[DFT (PBEsol)] AsCa₄Cs₄PSb₂ [#42]: unit cell volume = 1837 Å³, number of atoms in the cell = 48, volume per atom = 38.27 Å³
[r2SCAN meta-GGA] CRu₂ [#58]: unit cell volume = 67.97 Å³, number of formula units Z = 2, volume per atom = 11.33 Å³